Simulation summary

Compound  Space group  Functional  Result
ZrPtGe2  No. 129  MACE-MPA-0 (machine-learned potential)  conventional cell volume (8 atoms) 141.2 Å³
Na2O  Fm-3m  PBEsol  conventional cell volume (Z = 4) 170.0 Å³